Simulation summary

TaCuSi [Pnma] by DFT-r2SCAN → cell volume V 165.1 Å³, number of atoms in the cell 12
K$_{2}$BaS$_{2}$ [I4/mmm, No. 139] by DFT-r2SCAN → cell volume V 299.0 Å³, number of atoms in the cell 10
BaCd$_{2}$Ge$_{2}$ [I4/mmm, No. 139] by DFT-r2SCAN → cell volume V (Z = 2) 251.3 Å³
SbSBr [Pnma, No. 62] by PBE0 → cell volume V (12 atoms) 355.3 Å³